{"compound": "ordered Zr₀.₅Ti₀.₅B₂", "space_group": "P6/mmm, #191", "method": "PBEsol", "unit cell volume [Å³]": 55.30, "number of atoms in the cell": 6}
{"compound": "Si₅C", "space_group": "P3m1, #156", "method": "MEAM (force field)", "unit cell volume (6 atoms) [Å³]": 101.2, "volume per atom [Å³]": 16.87}
{"compound": "NaScAl₄", "space_group": "Pm, #6", "method": "PBEsol", "unit cell volume [Å³]": 114.6, "number of formula units Z": 1}
{"compound": "La₂Ni₂Al", "space_group": "C2/c, #15", "method": "r2SCAN", "unit cell volume [Å³]": 416.6, "number of atoms in the cell": 20, "volume per atom [Å³]": 20.83}
{"compound": "NaCu₂NiCl₆", "space_group": "P-1, #2", "method": "r²SCAN+U", "unit cell volume [Å³]": 215.6, "number of formula units Z": 1}
{"compound": "MgY₄In₃", "space_group": "I4/mmm, #139", "method": "PBEsol", "unit cell volume [Å³]": 408.8, "number of formula units Z": 2}
{"compound": "ordered InP₀.₈Sb₀.₁As₀.₁", "space_group": "Pm, #6", "method": "PBE", "unit cell volume (20 atoms) [Å³]": 554.4}
{"compound": "Bi₇Cu₄S₁₂", "space_group": "C2/m, #12", "method": "r2SCAN", "unit cell volume (Z = 2) [Å³]": 1072}
{"compound": "PrC₁₂Br₂", "space_group": "Pmm2, #25", "method": "r²SCAN+rVV10", "unit cell volume [Å³]": 213.8, "number of formula units Z": 1}
{"compound": "RbKPdCl₄", "space_group": "Pmmm, #47", "method": "r²SCAN+rVV10", "unit cell volume [Å³]": 207.8, "number of formula units Z": 1, "volume per atom [Å³]": 29.69}
{"compound": "LaBi₃Se₄", "space_group": "Pm-3m, #221", "method": "PET-OMat-S (machine-learned potential)", "unit cell volume [Å³]": 237.0, "number of formula units Z": 1}
{"compound": "Ag2PdCd", "space_group": "P4/mmm", "method": "r2SCAN", "unit cell volume [Å³]": 68.56, "number of formula units Z": 1}
{"compound": "In₄Sn₄Bi₃Sb", "space_group": "P-43m, #215", "method": "r2SCAN", "unit cell volume (12 atoms) [Å³]": 401.1, "volume per atom [Å³]": 33.42}
{"compound": "Na₂MgH₄", "space_group": "I4/mmm, #139", "method": "HSE06", "unit cell volume (14 atoms) [Å³]": 172.5}
{"compound": "YCu₃Sb₃", "space_group": "Pmn2₁, #31", "method": "r²SCAN+rVV10", "unit cell volume (42 atoms) [Å³]": 840.0}
{"compound": "YInGa₂N₄", "space_group": "P3m1, #156", "method": "WC", "unit cell volume [Å³]": 113.6, "number of formula units Z": 1}